## Pd3CoMoP5 [P21, No. 4]
r2SCAN+rVV10 results
unit-cell volume: 1186 Å³
number of formula units Z: 8